Calculated properties

Calculations on K₂MnP₂S₇ (P-1, triclinic) with r2SCAN+rVV10 yield a me* (DOS) of 3.8 m₀, a NC (300 K) of 1.9e+20 cm⁻³, an energy offset of the next same-spin conduction band of 0.00 eV, a mh* of 19 m₀, a density of states effective mass of holes of 6.5 m₀ and an effective density of states for holes at T = 300 K of 4.2e+20 cm⁻³.
With BLYP, we obtain for Y2Cu2Al (Cmmm) (remark: doubtful: it includes the strain energy of another functional's geometry) an E_f of -0.42 eV per atom.
With GAM, we obtain for the vanadium molybdenum germanide VMoGe₄ (C2/m, monoclinic) a near-Fermi-level density of states (DOS, window half-width ≈ 0.2 eV) of 0.396 states/eV per atom.
Calculations on the potassium lanthanum praseodymium sulfide K₂LaPrS₄ (P2/m, monoclinic) with r2SCAN+rVV10 yield an electron effective mass at 12° from the normal to the ab plane of 0.76 m₀ and an electron effective mass perpendicular to that direction of 0.62 m₀.
Calculations on the Y-Ir-Ag compound Y₄IrAg (F-43m, cubic) with DFT (r2SCAN) yield a V/N of 25.7 Å³/atom.
With r2SCAN with HSE06 band edges, we obtain for a Pt₃Si contact on GaN(000-1) (remark: this method failed its lab check) a barrier height ΦBn of 1.36 eV and a barrier height ΦBp of 1.79 eV.
With DFT (r2SCAN), we obtain for the bismuth titanium oxide Bi₂TiO₅ (Cmc2₁, orthorhombic) (at 300 kelvin) a phononic part of the thermal conductivity of 1.3 W/m-K, a phonon thermal conductivity of the isotopically pure crystal of 1.3 W/m-K, a κ_lat (grain size 100 nm) of 1.2 W/m-K, a lattice contribution to the thermal diffusivity of 0.62 mm²/s, a heat capacity at constant volume (Cv) of 2.16 MJ/(m³ K) and a heat-capacity-weighted anharmonic linewidth-to-frequency ratio in percent of 6.0.
Calculations on ordered La₃Sn₀.₅Ge₀.₅ (P4/mmm, tetragonal) with DFT (r2SCAN) yield a shear elastic modulus of 23.6 GPa, a Young's modulus of 60.2 GPa, a negative ratio of transverse to axial strain of 0.28, a calculated density of 6.94 g/cm^3, an inverse volume compressibility of 45.0 GPa and an elastic anisotropy (universal index) of 0.39.